- orthorhombic Sr-Zn compound SrZn2 in No. 74: DFT-r2SCAN mean phonon frequency (Sr) 102 cm-1, mean phonon frequency (Zn) 105 cm-1